| Crystal | Symmetry | Functional | Result |
|---|---|---|---|
| GaCoTi₂ | P4/mmm, No. 123 | r²SCAN | Ti–Co nearest-neighbor distance 2.61 angstrom; Ti–Ga nearest-neighbor distance 2.72 angstrom |
| C₁₈H₁₈O₂ | P1̄, No. 2 | r2SCAN+rVV10 | H–O nearest-neighbor distance 1.02 angstrom; C–H nearest-neighbor distance 1.08 angstrom; C–O nearest-neighbor distance 1.23 angstrom; closest C–C contact distance 1.33 angstrom |
| AlNaFr₂Sb₂ | Ibam, No. 72 | r2SCAN+rVV10 | Al–Sb nearest-neighbor distance 2.75 angstrom; Na–Sb nearest-neighbor distance 3.17 angstrom; Fr–Sb nearest-neighbor distance 3.82 angstrom |
| La3NiRh6Pt2 | R-3m | r²SCAN | Ni–Rh nearest-neighbor distance 2.63 angstrom; Rh–Pt nearest-neighbor distance 2.67 angstrom; La–Rh nearest-neighbor distance 3.04 angstrom; La–Pt nearest-neighbor distance 3.10 angstrom |
| ScAuGa2 | Cmcm | r²SCAN | closest Ga–Ga contact distance 2.49 angstrom; Au–Ga nearest-neighbor distance 2.62 angstrom; Sc–Au nearest-neighbor distance 2.90 angstrom |
| Ba2YV3O11 | P21/c | r²SCAN | V–O nearest-neighbor distance 1.66 angstrom; Y–O nearest-neighbor distance 2.23 angstrom; Ba–O nearest-neighbor distance 2.72 angstrom |
| Ti2FeNiSb2 | R3m | r²SCAN | Ti–Fe nearest-neighbor distance 2.39 angstrom; Fe–Sb nearest-neighbor distance 2.52 angstrom; Ni–Sb nearest-neighbor distance 2.55 angstrom |
| Al₃Tb₆Si | I4/mcm, No. 140 | r²SCAN | closest Al–Al contact distance 2.73 angstrom; Tb–Si nearest-neighbor distance 2.98 angstrom; Tb–Al nearest-neighbor distance 3.01 angstrom |
| TiPb₄O₆ | Cc, No. 9 | r²SCAN | Ti–O nearest-neighbor distance 1.80 angstrom; Pb–O nearest-neighbor distance 2.22 angstrom |
| ZnAu₄Ca | Cmcm, No. 63 | r²SCAN | Au–Zn nearest-neighbor distance 2.54 angstrom; closest Au–Au contact distance 2.79 angstrom; Ca–Au nearest-neighbor distance 3.01 angstrom |
| RhNiYGe₂ | I4̄m2, No. 119 | r²SCAN | Ni–Ge nearest-neighbor distance 2.41 angstrom; Rh–Ge nearest-neighbor distance 2.41 angstrom; Y–Ge nearest-neighbor distance 3.12 angstrom |
| Ge2Te2Se | Cmc21 | r2SCAN+rVV10 | Ge–Se nearest-neighbor distance 2.51 angstrom; Ge–Te nearest-neighbor distance 2.79 angstrom |
| BaOsGa3 | Pm-3m | r²SCAN | Os–Ga nearest-neighbor distance 2.42 angstrom; Ba–Ga nearest-neighbor distance 3.43 angstrom |
| spinel cadmium indate | - | r²SCAN | In–O nearest-neighbor distance 2.19 angstrom; Cd–O nearest-neighbor distance 2.20 angstrom |
| Cd5TeS4 | P3m1 | r2SCAN+rVV10 | Cd–S nearest-neighbor distance 2.52 angstrom; Cd–Te nearest-neighbor distance 2.74 angstrom |
| ScZrNiRu | F-43m | r²SCAN | Sc–Ni nearest-neighbor distance 2.78 angstrom; Sc–Ru nearest-neighbor distance 2.78 angstrom; Zr–Ni nearest-neighbor distance 2.78 angstrom |
| PtIr₆Rh | P4/mmm, No. 123 | r²SCAN | closest Ir–Ir contact distance 2.70 angstrom; Rh–Ir nearest-neighbor distance 2.70 angstrom; Ir–Pt nearest-neighbor distance 2.72 angstrom |
| Ba2CrH6 | Fm-3m | r²SCAN | Cr–H nearest-neighbor distance 1.77 angstrom; Ba–H nearest-neighbor distance 2.86 angstrom |
| CrGdTeO₆ | P3̄1c, No. 163 | r2SCAN+U | Te–O nearest-neighbor distance 1.93 angstrom; Cr–O nearest-neighbor distance 1.99 angstrom; Gd–O nearest-neighbor distance 2.34 angstrom |
| Ag₂RbPSe₄ | I222, No. 23 | r2SCAN+rVV10 | P–Se nearest-neighbor distance 2.22 angstrom; Ag–Se nearest-neighbor distance 2.57 angstrom; Rb–Se nearest-neighbor distance 3.40 angstrom |
| Li7Co5O12 | P-1 | r2SCAN+U | Co–O nearest-neighbor distance 1.83 angstrom; Li–O nearest-neighbor distance 1.99 angstrom |
| CuSnN₂H₁₂O₆ | P1̄, No. 2 | r2SCAN+rVV10 | H–O nearest-neighbor distance 0.98 angstrom; N–H nearest-neighbor distance 1.02 angstrom; Cu–O nearest-neighbor distance 1.98 angstrom; Sn–O nearest-neighbor distance 2.05 angstrom |
| Cu₅PtPd₄ | P4/mmm, No. 123 | r²SCAN | Pd–Cu nearest-neighbor distance 2.58 angstrom; Pt–Cu nearest-neighbor distance 2.59 angstrom |
| K2Hg3Sn2S8 | Aea2 | r2SCAN+rVV10 | Sn–S nearest-neighbor distance 2.35 angstrom; Hg–S nearest-neighbor distance 2.36 angstrom; K–S nearest-neighbor distance 3.20 angstrom |